Computed values

[r2SCAN+U+rVV10] Cd2FeI6 [#12]: hole mass (along b) = 1.3 m_e, hole mass (along a) = 1.5 m_e, hole mass (along c) = 18 m_e
[r2SCAN+rVV10] AsGa2Se4 [#126]: hole mass (in the ab plane) = 0.65 m_e, hole mass (along c) = 4.4 m_e
[r2SCAN+U+rVV10] Cl5Cs2Mn [#107]: hole mass (in the ab plane) = 3.0 m_e, hole mass (along c) = 1.3 m_e
[r2SCAN] Au2F5 [C2/c]: hole mass (at 19° from c) = 1.6 m_e, hole mass (at 19° from the normal to the bc plane) = 5.5 m_e, hole mass (along b) = 7.2 m_e
[r2SCAN+rVV10] As2Au3Cs3 [#166]: hole mass (in the ab plane) = 0.99 m_e, hole mass (along c) = 0.72 m_e
[r2SCAN+rVV10] NaNb2PS10 [#15]: hole mass (along c) = 3.4 m_e, hole mass (along b) = 12 m_e, hole mass (normal to the bc plane) = 21 m_e
[r2SCAN] As6Pt4Sr [#15]: hole mass (at 27° from a) = 0.37 m_e, hole mass (along b) = 0.39 m_e, hole mass (at 8° from [101]) = 0.74 m_e
[r2SCAN] Ag2Ga2GeO6 [#12]: hole mass (at 22° from a) = 1.5 m_e, hole mass (along b) = 1.9 m_e, hole mass (at 10° from [101]) = 3.6 m_e